At the r2SCAN+rVV10 level, Li2S(110) grown on CuBr(110) shows an interfacial work of separation of 0.903 J/m2, a shortest interatomic distance across the interface of 2.20 Å and an interfacial dipole shift of -0.975 eV.
According to hybrid DFT (HSE06), GaP3Sb2 in R3, No. 146 (cell parameters taken from In2GaP3) has a calculated energy band gap of 0.00 eV.
At the DFT (r2SCAN) level, BaNi2Ga in R-3m shows a 450 nm reflectance of 51 %, a 550 nm reflectance of 48 %, a 633 nm reflectance of 50 % and a 650 nm reflectance of 50 %.
At the DFT (PBEsol) level, GePtS in Pca2_1, No. 29 shows a volume of 16.8 Å³ per atom.
According to DFT (r2SCAN), the Li interstitial (Li_i) in non-crystalline Zr16.67Si16.67O66.67 (averaged over sites) (remark: the same calculation in HSE06 failed its lab check; a learned potential made the glass) has a (1+/0) donor level above the valence band of 3.89 eV.
According to HSE06 with spin–orbit coupling, n-type carriers in barite-type barium selenate has a thermopower at 300 K for a doping level of 1e+18 cm⁻³ of -409 μV/K, a thermopower at 300 K for a doping level of 1e+19 cm⁻³ of -218 μV/K and a thermopower at 300 K for a doping level of 1e+20 cm⁻³ of -71 μV/K.
According to DFT (PBEsol), BaO8SrW2 in I-4m2, No. 119 has a K0 of 61 GPa.
According to DFT (r2SCAN), InTi2 in I4/mmm, No. 139 has an enthalpy of formation of -0.23 eV/atom.
According to hybrid DFT (HSE06), Al5GaP5As in Pmm2 has a calculated lowest direct bandgap of 2.168 eV and a directionally averaged hole effective mass (harmonic mean) of 0.322 m₀.
At the DFT (r2SCAN) level, Ni8AlP2 in Immm shows a 450 nm reflectance of 47 %, a 550 nm reflectance of 56 %, a 633 nm reflectance of 61 % and a 650 nm reflectance of 62 %.
At the HSE06 with spin–orbit coupling level, n-type carriers in Na3Ir(NO2)6 (sodium hexanitroiridate(III)) in R-3m, No. 166 (remark: The electrons are so heavy that they may hop rather than move in bands, which the calculation assumes) shows a maximum S²σ/τ at 300 K of 12 ×10¹⁰ W/(m K² s), a maximum S²σ/τ at 600 K of 10 ×10¹⁰ W/(m K² s) and a maximum S²σ/τ at 900 K of 8.3 ×10¹⁰ W/(m K² s).
At the r2SCAN+U level, Br6Cs2NpRb in P2_1/c, No. 14 shows a nearest-neighbour bond length d(Np–Br) of 2.90 Å, a nearest-neighbour bond length d(Rb–Br) of 3.34 Å and a nearest-neighbour bond length d(Cs–Br) of 3.64 Å.
According to HSE06 with spin–orbit coupling, n-type carriers in InO6Y3 in Cmc2_1, No. 36 has a thermopower at 900 K for a doping level of 1e+18 cm⁻³ of -546 μV/K, a thermopower at 900 K for a doping level of 1e+19 cm⁻³ of -349 μV/K and a thermopower at 900 K for a doping level of 1e+20 cm⁻³ of -166 μV/K.
At the r2SCAN+rVV10 level, Ba2RhBi6 in P-3m1 shows a N(EF) of 0.45 per eV per atom.
According to DFT (r2SCAN), ZrPtCuIn in F-43m has an intraband plasma frequency of 3.19 eV, a root-mean-square Fermi velocity of 4.42 ×10⁵ m/s and a ρ·λ of 22.4 ×10⁻¹⁶ Ω m².
According to r2SCAN with HSE06 band edges, Cl substituting for O (Cl_O) in BaMo4O16P2 in I-42m, No. 121 (Wyckoff position 8i (0.14, 0.14, 0.22)) (remark: further charges may be stable) has an emission linewidth at 300 K for electron capture by the +1 charge state of 0.58 eV.
According to r2SCAN+rVV10, Sb10Sr11 in I4/mmm, No. 139 has a (ρλ)_max (worst transport axis) of 116 ×10⁻¹⁶ Ω m² and a transport spin polarization Pt of 31 %.
At the DFT (r2SCAN) level, AgH6RhZn in F-43m, No. 216 shows a minimum optical phonon frequency ω_min at the Γ point (imaginary modes negative) of -529.2 cm^-1, a mean clamped-ion dielectric constant of 6.777, a zero-frequency electronic refractive index (directional average) of 2.603 and an optical anisotropy Δn (ne − no) of 0.000.
According to AM05, AsPdRh in F-43m, No. 216 has a minimum optical phonon frequency ω_min at the Γ point (imaginary modes negative) of 186.1 cm^-1.
At the HSE06 with spin–orbit coupling level, Cu2SeTe2Zr in C2/m, No. 12 shows an undoped Seebeck coefficient along the best-conducting direction at 300 K of 368 μV/K, an undoped Seebeck coefficient along the best-conducting direction at 600 K of 140 μV/K, an undoped Seebeck coefficient along the best-conducting direction at 900 K of 78 μV/K, an intrinsic Seebeck coefficient along the second most conductive axis at 300 K of 813 μV/K, an intrinsic Seebeck coefficient along the second most conductive axis at 600 K of 440 μV/K and an intrinsic Seebeck coefficient along the second most conductive axis at 900 K of 324 μV/K.
According to DFT (PBEsol), CuLa3S7Zr in P6_3, No. 173 ((10-10) in-plane biaxial strain of +2.4%) has a volume of 23.3 Å³ per atom.
According to DFT (PBEsol), Bi3NbO7 in C222_1, No. 20 has a me* of 0.60 m₀.
According to r2SCAN+U, CuCo(SO4)2 in P21/c has an E above hull of 0.0 meV/atom and a calculated density of 3.79 g cm⁻³.
According to r2SCAN+rVV10, Ag4CaCl6 in Cm, No. 8 has an E above hull of 71 meV/atom, an atomisation energy per atom of 3.25 eV/atom and a calculated density of 4.53 g cm⁻³.